DFT results

DFT-r2SCAN run on Ba2MoO4 (I4/mmm) finished: unit cell volume = 219.7 Å³, number of formula units Z = 2
r2SCAN+U+rVV10 run on Ca2Cl8MnSn (P2/m) finished: unit cell volume = 319.6 Å³, number of formula units Z = 1
DFT-r2SCAN run on BCd2ClN2 (C2/c) finished: unit cell volume (24 atoms) = 417.7 Å³
r2SCAN+D3(BJ) run on GeF4 (I-43m) finished: unit cell volume = 151.2 Å³, number of formula units Z = 2, volume per atom = 15.12 Å³
DFT-r2SCAN run on PtRu9 (P-6m2) finished: unit cell volume (10 atoms) = 136.8 Å³
DFT-r2SCAN run on Nb4Ru8TaTi3 (P4mm) finished: unit cell volume (Z = 1) = 244.6 Å³, volume per atom = 15.29 Å³
DFT-PBEsol run on MgLa3Fe (Pm-3m) finished: unit cell volume = 145.3 Å³, number of atoms in the cell = 5
r2SCAN+rVV10 run on WPN3 (P-6m2) finished: unit cell volume = 45.15 Å³, number of formula units Z = 1, volume per atom = 9.030 Å³
MACE-MPA-0 (machine-learned potential) run on Br6CsRbSn (F-43m) finished: unit cell volume (36 atoms) = 1387 Å³
DFT-PBEsol run on Ni2PdSi4Zr (Pm) finished: unit cell volume (8 atoms) = 109.9 Å³
DFT-PBEsol run on AsFeO4 (I41md) finished: unit cell volume (24 atoms) = 216.6 Å³
HSEsol run on MgSe (P42/mnm) finished: unit cell volume = 216.3 Å³, number of atoms in the cell = 8
DFT-r2SCAN run on Nb2W3Al (R-3m) finished: unit cell volume (hexagonal axes, 18 atoms) = 304.3 Å³
OFR2 run on Ir2LaNbTa (F222) finished: unit cell volume (Z = 4) = 418.2 Å³
DFT-r2SCAN run on CrO6Ti2 (I41/amd) finished: unit cell volume (36 atoms) = 400.0 Å³, volume per atom = 11.11 Å³
HSE12s run on C6MoSi4Ta (P3m1) finished: unit cell volume (Z = 1) = 135.1 Å³
vdW-DF2 run on AlNbO6Pb2 (Fm-3m) finished: unit cell volume = 519.1 Å³, number of formula units Z = 4
DFT-r2SCAN run on CHfSnZr (P-6m2) finished: unit cell volume = 141.6 Å³, number of formula units Z = 2, volume per atom = 17.70 Å³
MACE-MPA-0 (machine-learned potential) run on Al2AsN (Pmn21) (remark: doubtful: it relaxed to a cell whose proportions differ from the given one's by over 8%) finished: unit cell volume = 124.7 Å³, number of atoms in the cell = 8, volume per atom = 15.58 Å³
PET-MAD-S 1.6 (machine-learned potential) run on AgAu (P4/nmm) finished: unit cell volume = 71.36 Å³, number of atoms in the cell = 4
r2SCAN+rVV10 run on BaAgO2 (Cmmm) finished: unit cell volume = 131.8 Å³, number of formula units Z = 2
BEEF-vdW run on Ga2Y (P6/mmm) finished: unit cell volume = 63.54 Å³, number of formula units Z = 1
HSE06+D3 run on rhombohedral LaN3W finished: unit cell volume (hexagonal axes) = 373.2 Å³, number of atoms in the cell = 30
r2SCAN+rVV10 run on CdTe (P6422) finished: unit cell volume = 184.9 Å³, number of formula units Z = 3
DFT-r2SCAN run on AlF6In2Na (Fm-3m) finished: unit cell volume = 571.6 Å³, number of atoms in the cell = 40
r2SCAN+SOC run on Ti2TaMoNb2C6 (C2) finished: unit cell volume (24 atoms) = 256.7 Å³
r2SCAN+rVV10 run on Cd2S3TeZn2 (C2) finished: unit cell volume = 384.5 Å³, number of formula units Z = 2, volume per atom = 24.03 Å³
r2SCAN0 run on infinite-layer LaNiO2 finished: unit cell volume (Z = 1) = 52.44 Å³
CHGNet 0.3.0 (machine-learned potential) run on AlMoO4 (Cmmm) (remark: doubtful: it relaxed to a cell whose proportions differ from the given one's by over 8%) finished: unit cell volume = 125.3 Å³, number of formula units Z = 2, volume per atom = 10.44 Å³
r2SCAN+D3(BJ) run on Ge2In2TiV3 (P3m1) finished: unit cell volume = 139.2 Å³, number of atoms in the cell = 8
DFT-r2SCAN run on ordered LaMg0.5Zn1.5Ag2 (P-4m2) finished: unit cell volume (10 atoms) = 215.8 Å³, volume per atom = 21.58 Å³
EAM (force field) run on FeNiPd7 (Fmm2) finished: unit cell volume (Z = 4) = 507.0 Å³